First-principles data

compound; space group; case; method; W_adh with Cu(111) (DFT, r²SCAN) [J/m2]; W_ad/W_coh with Cu(111) (r2SCAN)
OsWTi5B6; C2/m; partner: Cu(111); DFT-r2SCAN; 3.10; 0.99